Computed values

crystal & space group & system & functional & remark & result \\
\hline
HfS2 & R-3m & - & r2SCAN+rVV10 & - & α_a (300 K) 8.7 ppm/K; coefficient of linear thermal expansion (CLTE) parallel to b at room temperature 8.7 ppm/K; α_c(300 K) 11.5 ppm/K \\
Cu1 Mg3 Pd1 Pt1 Y3 & P-6 & - & r2SCAN & - & position of the reflectivity dip 400 nm; reflectivity at the dip 45 % \\
GaAl7Sb2As6 & Pm & - & evGW0@PBEsol & - & calculated band-gap energy 1.4 eV \\
Na2LiUCl6 & R3 & - & HSE06 & - & calculated band-gap energy 3.4 eV \\
C22H14Br2F4N6O2Zn & C2 & - & r2SCAN+rVV10 & - & m*_h,b 5.1 m₀; valence-band hole effective mass at an angle of 2° to a 28 m₀ \\
tetragonal Cu2CdSnS4(001)/monoclinic Ba2ZnO3(001) interface & - & - & r2SCAN+rVV10 & - & work of separation per unit area 0.629 J m⁻²; minimum interfacial distance 1.86 Å; interface dipole barrier 1.09 eV \\
wolframite-type InVO4 & P2/c & interstitial H & r2SCAN with HSE06 band edges & - & number of unpaired electrons in the +1 charge state 0.00; number of unpaired electrons in the 0 charge state 1 \\
Ba1 Cu1 La2 O5 & I4/mcm & - & r2SCAN & - & first-neighbor distance r(Cu–O) 1.95 Å; first-neighbor distance r(La–O) 2.36 Å; first-neighbor distance r(Ba–O) 2.91 Å \\
O12 Re2 Tm5 & C2/m & - & r2SCAN & - & hole effective density of states (Nv) at room temperature 2.9e+20 cm⁻³; E(VB) − E(VB−1) in the spin channel of the valence-band maximum 0.35 eV; ΔE to VB top of opposite spin 0.32 eV \\
In1 Nb1 Ni2 & Fm-3m & - & r2SCAN & - & stiffness coefficient c11 225 GPa; stiffness coefficient c12 162 GPa; stiffness coefficient c44 87.0 GPa \\
C2/c Ta2O5(100) on C2/c Nb2O5(100) & - & - & r2SCAN+rVV10 with HSE06 band edges & - & VBM of Ta2O5 relative to Nb2O5 0.11 eV; CBM of Ta2O5 relative to Nb2O5 0.69 eV \\
layered perovskite Sr2RuO4 & I4/mmm & - & PBEsol & - & bulk elastic modulus 152 GPa \\
C3 Hf6 N2 O1 & C2/m & - & LDA & - & near-Fermi-level density of states (DOS, window half-width ≈ 0.4 eV) 0.239 states/eV per atom \\
bilayer with PtS2 on top of HgI2 & - & - & r2SCAN+rVV10 with HSE06 band edges & this method failed a lab check: barrier for holes & VBM of HgI2 relative to PtS2 0.424 eV \\
bilayer with LaOBr on top of ZrSe2 & - & - & r2SCAN+rVV10 & - & areal binding energy 11.2 meV/Å²; interfacial distance 3.46 Å; interfacial dipole step ΔV -0.0831 eV \\
Cu2ZnGeTe3S & Cm & electrons & r2SCAN + spin-orbit coupling & The undoped crystal's own electrons and holes change the coefficient by 10 μV/K or more up to 10¹⁹ per cm³ at 300 K, up to 10²⁰ at 600 K and up to 10²⁰ at 900 K, and the second set's often at heavier doping and lower temperature too. Those values hang on the overlap, and on giving electrons and holes the same relaxation time. r2SCAN can close a real gap. HSE06 gives these bands a gap of 0.41 eV & peak thermoelectric power factor per relaxation time at room temperature 3.2 ×10¹⁰ W/(m K² s); peak thermoelectric power factor per relaxation time at 600 K 11 ×10¹⁰ W/(m K² s); peak thermoelectric power factor per relaxation time at 900 K 21 ×10¹⁰ W/(m K² s) \\